## C3H3Br2Cu2N3 (P63mc, #186)
HSE06 results
calculated electronic band gap: 2.0 eV

## CoAuO2 (P63/mmc, #194), temp. 300 K
r2SCAN+U results
lattice contribution to the thermal conductivity along a within one grain of size 100 nm: 48 W/m-K
lattice thermal conductivity along the b axis within a single 100 nm grain: 48 W/m-K
single-grain lattice thermal conductivity κ_l (c axis, 100 nm grain): 16 W/m-K

## Ga2BN2P (100) surface (Imm2, #44), slab thickness = 6.4 Å
r2SCAN+rVV10 results
valence band maximum below the vacuum level: 5.6 eV

## CsLiUP2S8 (R-3c, #167)
r2SCAN+rVV10 results
number of electrons in occupied 5p states per Cs atom: 6.0
centre of gravity of the occupied Cs 5p states with respect to the top of the valence band: -8.37 eV
number of electrons in occupied 6d states per U atom: 2.3
number of electrons in occupied 5f states per U atom: 2.8
centre of gravity of the occupied U 5f states with respect to the top of the valence band: -0.56 eV
number of electrons in occupied 3p states per P atom: 2.8

## K3LaY2Te6 (C2/m)
r2SCAN shifted to the HSE06 gap with spin–orbit coupling results
index of refraction at 589 nm for light polarized perpendicular to the ab-plane: 2.56
refractive index for 589 nm light polarised parallel to the b-axis: 2.86
refractive index n_a at 589 nm: 2.86

## RuSbAs (Pmn21)
r2SCAN results
elastic constant C11: 234 GPa
elastic constant C12: 39.1 GPa
elastic constant C13: 90.8 GPa
elastic constant C22: 332 GPa
elastic constant C23: 95.5 GPa
elastic constant C33: 281 GPa

## N segregated on the Si site at the C49-TiSi2(131)/Si(111) contact interface, 1.3×10¹⁴ cm⁻²
HSE06 results
remark: another sort of site lies lower; a nearly equal site gives another shift; this method puts another site lower; an idealized interface; the same calculation in r2SCAN failed its lab check
Schottky barrier height for electrons, φ_Bn: 0.95 eV
p-type Schottky barrier height: 0.20 eV

## AgHgNiF6 (C2/c, #15)
r2SCAN+U results
cell volume per atom: 14 Å^3/atom